First-principles data

PBE+D3(BJ) run on orthorhombic Sr2SCl2 in Ibam finished: volume of the conventional unit cell = 642.6 Å³, number of formula units Z = 4